Computed values

Q: What does r²SCAN+rVV10 with HSE06 band edges give for a Mg_Ba center in BaMg2Bi2 (No. 164) (in the growth that favours it most)?
A: The formation energy (EF = Eg/2) is 0.49 eV.

Task: estimate the r²SCAN result for LaNbRu2 (P4/mmm).
Answer: plasma frequency ωp 4.83 eV, r.m.s. Fermi speed 4.30 ×10⁵ m/s, λ × ρ0 10.8 ×10⁻¹⁶ Ω m², smallest intraband plasma frequency 4.28 eV, ωp,max 5.08 eV and product of resistivity and electron mean free path along the most favourable axis 10.7 ×10⁻¹⁶ Ω m²

Q: What does MACE-MPA-0 (machine-learned potential) give for CuHg2InTeS3 (No. 1) (on the lattice of CuHg2GaTeS3)?
A: The softest optical mode frequency at q = 0 (negative if unstable) is 25.19 cm⁻¹.

Q: What does r²SCAN+U give for K2CuP4O12 (No. 9)?
A: The ΔEf is -2.33 eV per atom.

Task: estimate the r²SCAN+rVV10 result for C6H14N2 (No. 14).
Answer: electron effective mass me* at 14° from the (001) normal 0.83 m₀, electron m* (∥ b) 1.5 m₀ and electron effective mass at 14° from the a axis 1.9 m₀

Q: What does r²SCAN+rVV10 with HSE06 band edges give for a H_i center in Cu2HgSiTe3Se (No. 8) (in the growth that favours it most)?
A: The formation energy (EF = Eg/2) is 1.64 eV.

Q: What does r²SCAN give for rhombohedral BiAlO3?
A: The maximum thickness-shear electromechanical coupling coefficient k² is 48.4 %, the highest transverse thin-film piezoelectric coefficient e31,f is 6.40 C/m² and the (e31,f²/ε)_max is 45.1 GPa.

Task: estimate the HSE06+SOC result for electrons in K3PdH5 (P4/mbm).
Answer: thermoelectric power at 300 K and a carrier density of 1e+18 cm⁻³ -541 μV K⁻¹, thermoelectric power at 300 K and a carrier density of 1e+19 cm⁻³ -347 μV K⁻¹, thermoelectric power at 300 K and a carrier density of 1e+20 cm⁻³ -177 μV K⁻¹ and thermoelectric power at 300 K and a carrier density of 1e+21 cm⁻³ -81 μV K⁻¹